First-principles data

With HSE06 + SOC, we obtain for p-type carriers in tetragonal TlSe (No. 140) a Seebeck coefficient α for a doping density of 1e+18/cm³ at 300 K of 386 μV K⁻¹, a Seebeck coefficient α for a doping density of 1e+19/cm³ at 300 K of 197 μV K⁻¹ and a Seebeck coefficient α for a doping density of 1e+20/cm³ at 300 K of 60 μV K⁻¹.